First-principles data

pseudolyonsite (copper(II) orthovanadate) by r2SCAN → net magnetic moment μ 0.00 μB/atom
orthorhombic WP2 (010) on a rhombohedral CsICl2 (10-11) substrate by r²SCAN+rVV10 → shortest nearest-neighbour distance across the interface 2.47 Å, interfacial dipole 0.05 eV
K3NaU2Te6 in C2/m by r²SCAN+rVV10 → net magnetic moment μ 0.33 μB/atom
RhGe on AlGaSb2(001) by r2SCAN → specific interface energy γi 0.49 J m⁻²
AgAu3In3Pd2 in P-62m, #189 by LDA (remark: doubtful: it includes the strain energy of another functional's geometry) → formation energy per atom -0.21 eV/atom
scheelite-type potassium pertechnetate, point defect H_i by HSE06 → transition level ε(0/+) measured from the VBM 3.14 eV, transition level ε(0/+) measured down from the CBM 1.63 eV
C5H5NO3S in P2_1/c, #14 by HSE06 → computed bandgap 4.26 eV
CoGa4Ni2Y in R-3m, #166 by r2SCAN → volume per atom 15.1 A^3/atom
Cl6CsLiMn in P312, #149 by r²SCAN+SOC → MAE per unit volume -0.023 MJ/m³, MAE -0.037 meV per magnetic atom, μ₀M_spin 0.13 T
Fe2Ga9La3 in Immm, #71 by r2SCAN → volume per atom 19.6 A^3/atom
Ag3Al4MgSr2 in P-4m2, #115 by r2SCAN → absolute value of eQV_zz/h at the magnesium nucleus 3.51 MHz, max. NQR freq. (Mg) 1.05 MHz
BiOCl on PtS2 by HSE06 with r²SCAN's spin-orbit shift → computed band gap Eg of PtS2 2.62 eV, computed band gap Eg of BiOCl 3.51 eV
tetragonal Zr3Te (101) on a monoclinic Ag2SiS3 (10-1) substrate by r²SCAN+rVV10 (remark: this method failed a lab check: work of separation) → interface separation energy 2.34 J m⁻²
Br2Pu in P6_3mc, #186 by r²SCAN+rVV10 → nearest-neighbour Pu–Br distance 2.95 Å
Eu2GeSiZn2 in P-6m2, #187, periodic 1/1 multilayer by r2SCAN → mean density of states in a window of roughly ±0.4 eV centred on EF 2.120 states/eV per atom, degree of spin polarisation around EF 95.62 %, maximum local spin moment 6.479 μ_B
PtGeS in Pca21, electrons by HSE06+SOC → maximum PF/τ at room temperature 8.3 ×10¹⁰ W/(m K² s), maximum PF/τ at 600 K 25 ×10¹⁰ W/(m K² s), maximum PF/τ at 900 K 50 ×10¹⁰ W/(m K² s)